DFT results

## CaLa₅Zn₆ (Cmmm, no. 65)
r2SCAN results
remark: metallic, and in good metals electrons carry most of the heat
bulk over shear modulus: 1.91
longitudinal sound speed: 3.65 km/s
transverse sound speed: 2.03 km/s
mean sound speed: 2.26 km/s
Debye temperature: 227 K
minimum lattice thermal conductivity: 0.49 W/(m K)

## La₂ScRhZn₂ (I4/mmm, no. 139)
r2SCAN+D3(BJ) results
volume: 22 Å³/atom

## NbRu₆Al₅ (Cmmm, no. 65)
r2SCAN results
unscreened plasma energy of free electrons: 4.63 eV
least unscreened plasma energy over polarisations: 4.32 eV
lowest plasmon: 23.04 eV
sunlight absorbed by an opaque piece: 46 %
daylight through a 10 nm film: 36 %
width of hyperbolic range: 0.00 eV

## Ca2Ni12Si7 (P-6)
r2SCAN results
remark: metallic, and in good metals electrons carry most of the heat
bulk over shear modulus: 3.43
longitudinal sound speed: 6.06 km/s
transverse sound speed: 2.77 km/s
mean sound speed: 3.13 km/s
Debye temperature: 400 K
minimum lattice thermal conductivity: 1.2 W/(m K)

## C₉H₁₃CuIN₉S₃ (P-1, no. 2)
HSE06 results
calculated band gap: 2.5 eV

## RuRh₃Al₄ (Pmmm, no. 47)
TPSS results
density of states within about 0.2 eV of the Fermi level: 0.174 states/eV per atom

## KNa₃Zr₂Se₆ (C2/m, no. 12)
r2SCAN+rVV10 results
formation energy: -1.5 eV/atom

## Fe₃B (Pnma, no. 62), (010) plane strained biaxially by +1%
HSE06 results
magnetic moment: 1.9 μB/atom